Computed values

monoclinic RbS<sub>8</sub>Sn<sub>4</sub> [C2/m], 600 K
functional: r2SCAN+rVV10
median group velocity v<sub>g</sub> of the heat carriers in the direction of maximum thermal conductivity: 2.1 km s⁻¹
median lifetime of heat-carrying phonons along the direction of highest thermal conductivity: 2.2 ps

monoclinic BiS<sub>3</sub>Y [P2<sub>1</sub>/m], 300 K
functional: r2SCAN+rVV10
median phonon group velocity (heat-carrying modes, minimum-κ direction): 1.1 km s⁻¹
median lifetime of phonons carrying heat along the worst-conducting direction: 57 ps

SrTiSi2O7 [Cmcm], at 300 K
functional: r2SCAN
median group velocity v<sub>g</sub> of the heat carriers in the direction of maximum thermal conductivity: 2.9 km s⁻¹
median lifetime of heat-carrying phonons along the direction of highest thermal conductivity: 1.9 ps

tetragonal Ga<sub>2</sub>S<sub>4</sub>Sr [I422], 300 K
functional: r2SCAN
median phonon group velocity (heat-carrying modes, minimum-κ direction): 1.6 km s⁻¹
median lifetime of phonons carrying heat along the worst-conducting direction: 9.5 ps